According to r2SCAN, La₃WO₆(BO₃) (P6₃) (remark: signs depend on the cell's orientation) has a lattice contribution to the linear electro-optic coefficient r33 of 2.82 pm/V, a lattice contribution to the linear electro-optic coefficient r13 of -0.27 pm/V, a lattice contribution to the linear electro-optic coefficient r51 of -0.14 pm/V and a lattice contribution to the linear electro-optic coefficient r41 of 0.14 pm/V. According to r2SCAN and r2SCAN+rVV10, Sn2SeS3 (Cm) (remark: signs depend on the cell's orientation) has a lattice contribution to the linear electro-optic coefficient r23 of 0.29 pm/V, a lattice contribution to the linear electro-optic coefficient r42 of 0.25 pm/V, a lattice contribution to the linear electro-optic coefficient r11 of -0.15 pm/V, a lattice contribution to the linear electro-optic coefficient r53 of 0.09 pm/V, a lattice contribution to the linear electro-optic coefficient r31 of -0.01 pm/V and a lattice contribution to the linear electro-optic coefficient r13 of -0.22 pm/V. At the r2SCAN level, La3ZnAlS7 (P63) (remark: signs depend on the cell's orientation) shows a lattice contribution to the linear electro-optic coefficient r33 of 0.91 pm/V, a lattice contribution to the linear electro-optic coefficient r13 of -0.98 pm/V, a lattice contribution to the linear electro-optic coefficient r51 of 0.01 pm/V and a lattice contribution to the linear electro-optic coefficient r41 of -0.16 pm/V. At the r2SCAN level, Na₅Y₄Si₄O₁₆F (I-4) (remark: signs depend on the cell's orientation) shows a lattice contribution to the linear electro-optic coefficient r63 of 0.28 pm/V, a lattice contribution to the linear electro-optic coefficient r41 of 0.22 pm/V, a lattice contribution to the linear electro-optic coefficient r13 of -0.25 pm/V and a lattice contribution to the linear electro-optic coefficient r51 of -0.04 pm/V. According to r2SCAN and r2SCAN+rVV10, ordered Mg₀.₅Zn₀.₅Se (Pmn2₁) (remark: signs depend on the cell's orientation) has a lattice contribution to the linear electro-optic coefficient r33 of -0.33 pm/V, a lattice contribution to the linear electro-optic coefficient r13 of -0.06 pm/V, a lattice contribution to the linear electro-optic coefficient r51 of -0.05 pm/V, a lattice contribution to the linear electro-optic coefficient r23 of 0.09 pm/V and a lattice contribution to the linear electro-optic coefficient r42 of 0.07 pm/V. According to r2SCAN, LaGaOSe₂ (Pca2₁) (remark: signs depend on the cell's orientation) has a lattice contribution to the linear electro-optic coefficient r33 of -0.11 pm/V, a lattice contribution to the linear electro-optic coefficient r42 of -0.21 pm/V, a lattice contribution to the linear electro-optic coefficient r51 of -0.21 pm/V, a lattice contribution to the linear electro-optic coefficient r13 of -0.12 pm/V and a lattice contribution to the linear electro-optic coefficient r23 of 0.04 pm/V. According to r2SCAN, CaAlO(BO₃) (Ccc2) (remark: signs depend on the cell's orientation) has a lattice contribution to the linear electro-optic coefficient r33 of 0.54 pm/V, a lattice contribution to the linear electro-optic coefficient r23 of -0.50 pm/V, a lattice contribution to the linear electro-optic coefficient r13 of -0.25 pm/V, a lattice contribution to the linear electro-optic coefficient r42 of -0.34 pm/V and a lattice contribution to the linear electro-optic coefficient r51 of -0.13 pm/V. According to r2SCAN and r2SCAN+rVV10, Mg₂CdZn₂Se₅ (Imm2) (remark: signs depend on the cell's orientation) has a lattice contribution to the linear electro-optic coefficient r13 of 0.33 pm/V, a lattice contribution to the linear electro-optic coefficient r51 of 0.25 pm/V, a lattice contribution to the linear electro-optic coefficient r23 of 0.01 pm/V, a lattice contribution to the linear electro-optic coefficient r42 of -0.01 pm/V and a lattice contribution to the linear electro-optic coefficient r33 of 0.09 pm/V.